Computed values

RbCoO2 (C2) by r2SCAN+U -> unit cell volume (Z = 8) 525.1 Å³
Cu3Sn (I4/mmm) by HSE12 -> unit cell volume 115.4 Å³, number of formula units Z 2
ZrTaCSi (#160) by r²SCAN -> cell volume V (hexagonal axes) 180.4 Å³, number of formula units Z 3, volume per atom 15.04 Å³
Na₆O₂BrI (#123) by MACE-MPA-0 (machine-learned potential) -> unit cell volume 210.7 Å³, number of formula units Z 1
Sr₂GeSiAs₄ (#15) by r²SCAN -> cell volume 1676 Å³, number of formula units Z 8, volume per atom 26.18 Å³
Zr₆ON₂ (#58) by r2SCAN+rVV10 -> volume of the unit cell 287.8 Å³, number of atoms in the cell 18
TaWFe₂Co₈ (#115) by GGA-PBEsol -> unit cell volume 272.8 Å³, number of formula units Z 2, volume per atom 11.37 Å³
LiRhAl₂ (#67) by r²SCAN -> cell volume (Z = 4) 217.4 Å³
Ag₄AlVO₆ (#31) by r²SCAN -> unit-cell volume (24 atoms) 344.6 Å³
Ba₄IrAg₂ (#12) by r²SCAN -> unit cell volume (14 atoms) 544.3 Å³, volume per atom 38.88 Å³
beta-GaAlO₃ by PET-OMat-S (machine-learned potential) -> unit cell volume (20 atoms) 203.9 Å³
PdSiS₄ (#2) by rVV10 -> conventional cell volume 114.6 Å³, number of atoms in the cell 6